Computed values

C15 LaRh2 (Fd-3m) by r²SCAN => cell volume V 447.8 Å³, number of atoms in the cell 24
rhombohedral Co₃Ni₂O₈ (R3̄m, rhombohedral) by r²SCAN => cell volume V (hexagonal axes, Z = 3) 382.6 Å³
trigonal SnPd₂Li₂ (P3̄m1, trigonal) by r²SCAN => cell volume V (5 atoms) 91.55 Å³
tetragonal caesium tetrafluorobromate (P4/mmm, tetragonal) by HSE => cell volume V 149.2 Å³, number of formula units Z 1
tetragonal KSe₈ (I4/mmm, tetragonal) by GGA-PBEsol => cell volume V (Z = 2) 593.1 Å³, volume per atom 32.95 Å³
ScZr2Zn6 (P6/mmm) by TM (remark: doubtful: the cell isn't fully relaxed) => cell volume V 149.8 Å³, number of formula units Z 1, volume per atom 16.64 Å³
rhombohedral calcium nitride fluoride (R3̄m, rhombohedral) by BLYP => cell volume V (hexagonal axes) 195.3 Å³, number of atoms in the cell 12, volume per atom 16.27 Å³
monoclinic PuLi₃Cl₇ (Cm, monoclinic) by r2SCAN+rVV10 => cell volume V (Z = 2) 528.2 Å³